First-principles data

Within r2SCAN, CoAg (space group P-6m2, No. 187) (remark: another spin order may be lower) is found to have a total spin moment per formula unit of 1.77 μB.
LaCrGe3 (space group P63/mmc, No. 194) was studied in r2SCAN, where its magnetic moment equals 0.00 μB/formula unit.
Within r2SCAN, Ta2Nb5Mo4 (space group C2/m, No. 12) is found to have a total magnetic moment of 0.00 μB per formula unit.
Within r2SCAN, Ca4Pd4GeSb (space group C2/m, No. 12) is found to have a total spin moment of 0.00 μB/formula unit.
Within r2SCAN+U, KPbFe2O3F3 (space group Pc, No. 7) is found to have a net magnetic moment of 0.00 μB/formula unit.
Within PBE, ZrTaP (space group P4/nmm, No. 129) is found to have a net magnetic moment of 0.00 μB/formula unit.
Within PBEsol, Co2Ni2Zn (space group I4/mmm, No. 139) is found to have a net magnetic moment of 0.00 μB per formula unit.
Within r2SCAN, CsWAsO6 (space group P4122) is found to have a net magnetic moment of 0.00 μB per formula unit.
AgCrS2 (space group P-3m1, No. 164) was studied in HSEsol (remark: another spin order may be lower), where its total magnetic moment equals 3.0 μB per formula unit.
Within r2SCAN+rVV10, KAuNpTe3 (space group Cmcm, No. 63) is found to have a total spin moment of 0.00 μB per formula unit.
Within PBEsol, Fe3W (space group Fm-3m, No. 225) is found to have a magnetic moment per formula unit of 5.37 μB.
PdRh2Se4 (space group C2/m, No. 12) was studied in r2SCAN+rVV10, where its total spin moment per formula unit equals 0.00 μB.